Computed values

| Crystal | Symmetry | System | Functional | Remark | Result |
|---|---|---|---|---|---|
| TiAlB4 | P6/mmm | +1.5% biaxial strain in the (11-20) plane | rMS-RPBEl | - | near-Fermi-level density of states (DOS, window half-width ≈ 0.4 eV) 0.206 states/eV per atom |
| MoMn2Si | C2/m | - | HSEsol | - | near-Fermi-level density of states (DOS, window half-width ≈ 0.4 eV) 0.170 states/eV per atom; Voigt–Reuss–Hill shear modulus 176.1 GPa; Hill-averaged Young's modulus 442.3 GPa; C11 509.9 GPa; C12 220.5 GPa; C13 171.7 GPa |
| Pd5PtSn8 | P2/m | +1.2% shear strain between [001] and [010] | optB88-vdW | - | near-Fermi-level density of states (DOS, window half-width ≈ 0.4 eV) 0.368 states/eV per atom |
| ZnNi3O4 | Pm-3n | - | DFT (r2SCAN) | - | near-Fermi-level density of states (DOS, window half-width ≈ 0.4 eV) 0.275 states/eV per atom |
| Hf2Ni9As | P4/mmm | Mo dopant on a Hf site, 1 in 8 | N12 | - | near-Fermi-level density of states (DOS, window half-width ≈ 0.4 eV) 0.534 states/eV per atom |
| La2Rh4AlGe3 | P-4m2 | - | vdW-DF-cx | - | near-Fermi-level density of states (DOS, window half-width ≈ 0.4 eV) 0.648 states/eV per atom |
| HfSnTe4 | P3m1 | 2 + 2 superlattice | hybrid DFT (HSE06) | - | near-Fermi-level density of states (DOS, window half-width ≈ 0.4 eV) 0.216 states/eV per atom |
| Yb5Au3 | I4/mcm | neutral interstitial Au, 32-atom cell | DFT (PBEsol) | - | near-Fermi-level density of states (DOS, window half-width ≈ 0.4 eV) 6.124 states/eV per atom |
| MgRh6SiAs3 | P-6m2 | neutral antisite Si on the As sublattice, 33-atom cell | r2SCAN+SOC | - | near-Fermi-level density of states (DOS, window half-width ≈ 0.4 eV) 0.421 states/eV per atom |
| TaNbGaC | Pm | 1 + 1 superlattice | PBEsol+SOC | - | near-Fermi-level density of states (DOS, window half-width ≈ 0.4 eV) 0.339 states/eV per atom |
| PtCoO2 | R-3m | Ca dopant on a Pt site, 25% Ca | DFT (PBEsol) | - | near-Fermi-level density of states (DOS, window half-width ≈ 0.4 eV) 0.263 states/eV per atom |
| SrCuO2 | Cmmm | - | hybrid DFT (HSE06) | - | near-Fermi-level density of states (DOS, window half-width ≈ 0.4 eV) 0.146 states/eV per atom |
| W3GaC2 | P63/mmc | at 12 GPa | hybrid DFT (HSE06) | - | near-Fermi-level density of states (DOS, window half-width ≈ 0.4 eV) 0.462 states/eV per atom |
| La3Co7Pd2 | R-3m | - | DFT-LDA | - | near-Fermi-level density of states (DOS, window half-width ≈ 0.4 eV) 1.300 states/eV per atom; spin polarization near EF -54.98 %; maximum site-projected spin moment 1.220 μ_B |
| Ti6Ir7Al16 | Fm-3m | neutral vacancy on the Ir sublattice (site 2 of 2), 29-atom cell | hybrid DFT (HSE06) | - | near-Fermi-level density of states (DOS, window half-width ≈ 0.4 eV) 0.331 states/eV per atom |
| Mg4Ag3PtSb4 | P-43m | - | LAK | - | near-Fermi-level density of states (DOS, window half-width ≈ 0.4 eV) 0.222 states/eV per atom |
| Sr2IrPtC2 | Pmmm | - | DFT (PBEsol) | - | near-Fermi-level density of states (DOS, window half-width ≈ 0.4 eV) 0.408 states/eV per atom; Γ-point frequency of the computational cell's topmost phonon branch 978.6 cm-1 |
| Pd5AuIn4 | P4/mmm | neutral vacancy on the Au sublattice, 40-atom cell | DFT (PBEsol) | - | near-Fermi-level density of states (DOS, window half-width ≈ 0.4 eV) 0.343 states/eV per atom |
| Ta3FePt | Cmme | on the lattice of Ta3FeNi | hybrid DFT (HSE06) | - | near-Fermi-level density of states (DOS, window half-width ≈ 0.4 eV) 0.579 states/eV per atom; spin polarization near EF -14.08 %; maximum site-projected spin moment 2.832 μ_B |
| Mg2Ni3As | P63/mmc | In substituting for Mg, 1 in 12 | HISS | - | near-Fermi-level density of states (DOS, window half-width ≈ 0.4 eV) 0.343 states/eV per atom |
| CsCl-type PdAl | - | Sb dopant on a Pd site, 1 in 16 | DFT (PBEsol) | - | near-Fermi-level density of states (DOS, window half-width ≈ 0.4 eV) 0.291 states/eV per atom |
| HfZrNbN3 | P-6m2 | - | DFT (r2SCAN) | - | near-Fermi-level density of states (DOS, window half-width ≈ 0.4 eV) 0.354 states/eV per atom |
| L12 TiIr3 | - | - | HSE12s | - | near-Fermi-level density of states (DOS, window half-width ≈ 0.4 eV) 0.525 states/eV per atom |
| ruthenium(IV) oxide | Pa-3 | - | DFT (PBEsol) | - | near-Fermi-level density of states (DOS, window half-width ≈ 0.4 eV) 0.532 states/eV per atom |
| ordered In1.5Al0.5P | Ibam | - | DFT-LDA | - | near-Fermi-level density of states (DOS, window half-width ≈ 0.4 eV) 0.281 states/eV per atom |
| T′-phase lanthanum cuprate | - | Ta dopant on a La site, 1 in 10 | hybrid DFT (HSE06) | - | near-Fermi-level density of states (DOS, window half-width ≈ 0.4 eV) 0.071 states/eV per atom |
| Ca8Ir8SO27 | C2 | - | DFT-LDA | - | near-Fermi-level density of states (DOS, window half-width ≈ 0.4 eV) 0.662 states/eV per atom |
| Ag6BiAsO8 | R3 | - | DFT (PBEsol) | doubtful: it relaxed to a cell whose proportions differ from the given one's by over 8% | near-Fermi-level density of states (DOS, window half-width ≈ 0.4 eV) 0.509 states/eV per atom |
| MoMnGaN | P-3m1 | neutral antisite Mo on the Mn sublattice, 32-atom cell | DFT (r2SCAN) | - | near-Fermi-level density of states (DOS, window half-width ≈ 0.4 eV) 0.584 states/eV per atom; spin polarization near EF -23.63 %; total spin moment ms of the cell 16.5 μ_B; maximum site-projected spin moment 2.748 μ_B |
| ScIr2Ge | I4/mmm | - | DFT (r2SCAN) | - | near-Fermi-level density of states (DOS, window half-width ≈ 0.4 eV) 0.230 states/eV per atom |
| La3CuAl3Si2 | P31m | - | SOGGA | - | near-Fermi-level density of states (DOS, window half-width ≈ 0.4 eV) 0.474 states/eV per atom |
| Cr5Ge3 | I4/mcm | - | DFT (r2SCAN) | - | near-Fermi-level density of states (DOS, window half-width ≈ 0.4 eV) 1.000 states/eV per atom |